When cubic uranium silicide (USi3) (Pm-3m) is calculated with BEEF-vdW, the m_spin(U) is 0.00 μ_B.